Calculated properties

Within optB88-vdW, Cu2TeI6 in R-3 is found to have an elastic constant C33 of 19.75 GPa, an elastic constant C44 of 4.92 GPa and a Poisson's ratio (Hill average) of 0.307.

Within DFT-PBEsol, MgMo2Rh3 in P4/mmm, no. 123 is found to have an elastic constant C33 of 271.8 GPa, an elastic constant C44 of 136.1 GPa, a Drude plasma energy (mean over directions) of 6.216 eV, a Drude plasma energy (in the basal plane) of 6.564 eV, a Drude plasma energy (along c) of 5.453 eV and a resistivity times mean free path, ρλ (mean over directions) of 7.755 10⁻¹⁶ Ω m².

Within PBE+D3, YbTe in Fm-3m is found to have an elastic constant C33 of 124 GPa, an elastic constant C44 of 19.5 GPa and an elastic constant C66 of 19.5 GPa.

α-AgGaO2 was studied in optB88-vdW, where its elastic constant C33 equals 404 GPa, its elastic constant C44 equals 15.3 GPa and its elastic constant C66 equals 73.6 GPa.

In experiments on KNbO3 (Pm-3m), the C44 is 90 GPa (cubic, high-temperature cubic phase). Within r2SCAN0, cubic KNbO3 is found to have an elastic constant C33 of 463 GPa, an elastic constant C44 of 111 GPa and an elastic constant C66 of 111 GPa.

Within r2SCANh, rock-salt CaSe is found to have an elastic constant C33 of 117 GPa, an elastic constant C44 of 30.2 GPa and an elastic constant C66 of 30.2 GPa.

hexagonal MgB2 was studied in DFT-r2SCAN, where its elastic constant C33 equals 282 GPa, its elastic constant C44 equals 75.3 GPa and its elastic constant C66 equals 197 GPa.

Ru2PtNiAl4 in P4mm, no. 99 was studied in DFT-r2SCAN, where its elastic constant C33 equals 362.9 GPa, its elastic constant C44 equals 108.4 GPa, its Poisson's ratio (Hill average) equals 0.284, its longitudinal speed of sound in a polycrystal equals 6.175 km/s, its transverse speed of sound in a polycrystal equals 3.393 km/s and its elastic Debye temperature equals 476.8 K.

Within DFT-PBEsol, Ga2Al4N5P in P3m1, no. 156 is found to have an elastic constant C33 of 311.2 GPa, an elastic constant C44 of 72.36 GPa, a Poisson's ratio (Hill average) of 0.286, a Vickers hardness (empirical estimate) of 12.26 GPa, a longitudinal speed of sound in a polycrystal of 8.230 km/s and a transverse speed of sound in a polycrystal of 4.504 km/s.

Within GAM, KNaSe in P4/nmm, no. 129 is found to have an elastic constant C33 of 32.41 GPa, an elastic constant C44 of 10.37 GPa, a Poisson's ratio (Hill average) of 0.257, a longitudinal speed of sound in a polycrystal of 3.609 km/s, a transverse speed of sound in a polycrystal of 2.064 km/s and an elastic Debye temperature of 217.7 K.

δ-AlO(OH) in Pmn21, no. 31 was studied in rev-vdW-DF2, where its elastic constant C33 equals 346 GPa, its elastic constant C44 equals 168 GPa and its elastic constant C66 equals 126 GPa.

Within DFT-PBEsol, MoNiGa in P-62m, no. 189 is found to have an elastic constant C33 of 269.3 GPa, an elastic constant C44 of 71.03 GPa, a Poisson's ratio (Hill average) of 0.378, a longitudinal speed of sound in a polycrystal of 5.521 km/s, a transverse speed of sound in a polycrystal of 2.444 km/s and an elastic Debye temperature of 347.9 K.

Experimentally, RbF (Fm-3m) has a C44 of 9.65 GPa. rock-salt RbF was studied in BLYP, where its elastic constant C33 equals 45.5 GPa, its elastic constant C44 equals 11.0 GPa and its elastic constant C66 equals 11.0 GPa.

Within vdW-DF-cx, TlCu2InCl6 in R-3, no. 148 is found to have an elastic constant C33 of 22.02 GPa, an elastic constant C44 of 4.50 GPa, a Poisson's ratio (Hill average) of 0.440, a longitudinal speed of sound in a polycrystal of 2.634 km/s, a transverse speed of sound in a polycrystal of 0.863 km/s and an elastic Debye temperature of 97.09 K.

Within DFT-PBEsol, Ti2FeRuCo2Al2 in P-4m2, no. 115 is found to have an elastic constant C33 of 391.0 GPa, an elastic constant C44 of 127.4 GPa, a Poisson's ratio (Hill average) of 0.246, a longitudinal speed of sound in a polycrystal of 7.331 km/s, a transverse speed of sound in a polycrystal of 4.255 km/s and an elastic Debye temperature of 608.6 K.

Within DFT-r2SCAN, Ti6PdSe2 in P-62m, no. 189 (fixed Zr6PdSe2 cell) is found to have an elastic constant C33 of 88.67 GPa, an elastic constant C44 of 30.30 GPa, a Poisson's ratio (Hill average) of 0.217, a longitudinal speed of sound in a polycrystal of 4.076 km/s, a transverse speed of sound in a polycrystal of 2.450 km/s and an elastic Debye temperature of 296.6 K.